Simulation summary

With r2SCAN+rVV10, against HSE06's band edges, we obtain for Ti on the Sn site in 4H-S2Sn a defect donor level below the conduction band edge of 1.59 eV, an acceptor transition level relative to the valence band maximum of 1.85 eV and a distance of the deepest charge transition level from the closer band edge of 0.56 eV.
Calculations on orthorhombic Ge3Ti2Zn (010) in Amm2, orthorhombic (film 7.3 angstroms in thickness) with SG4 (remark: doubtful: it includes the strain energy of another functional's geometry) yield a γ_surf of 2.10 J/m^2.
Calculations on triclinic C2H10CeCl3O3 in P-1, triclinic with r2SCAN+rVV10 yield a shear modulus G of 7.0 GPa, a Young's modulus of 19.0 GPa, a negative ratio of transverse to axial strain of 0.35, a theoretical density of 2.47 g cm⁻³, an incompressibility K of 19.5 GPa and a universal anisotropy factor A_U of 10.
With r²SCAN, we obtain for tetragonal NiRuZr4 in I422, tetragonal a color coordinate L* of 80, an a* (CIELAB colour) of 0.00, a color parameter b* of 2 and a chroma (C*_ab) of 2.
Calculations on orthorhombic Hg4Se4TeZn in Imm2, orthorhombic with optPBE-vdW (remark: without LO-TO splitting) yield an ω_max(Γ) of 177 1/cm.
Calculations on rhombohedral Ca2GaNi in R3m, rhombohedral with r2SCAN+rVV10 yield a reflectivity at 450 nm of 56 %, a reflectivity at 550 nm of 57 %, a reflectivity at 633 nm of 58 % and a reflectivity at 650 nm of 59 %.
Calculations on AlSb in R-3m (at 4 GPa) with WC yield a theoretical E_gap of 0.00 eV. Measurements on AlSb (F-43m) at ambient pressure find a band gap of 1.62 eV (300 K).
With r2SCAN+U, we obtain for orthorhombic Ba2Mn2O5 in Pbam, orthorhombic a Ba-site V_zz of -9.43 ×10²¹ V/m², an asymmetry parameter η of the Ba EFG tensor of 0.10, a magnitude of C_Q(Ba) of 53.8 MHz, a Ba NQR frequency ν_NQR (highest line) of 26.9 MHz, a Mn-site V_zz of 1.38 ×10²¹ V/m² and an asymmetry parameter η of the Mn EFG tensor of 0.53.